At the EAM (force field) level, MoSi2-type PdZr₂ (space group No. 139) shows a softest optical mode frequency at q = 0 (negative if unstable) of 144.4 cm^-1.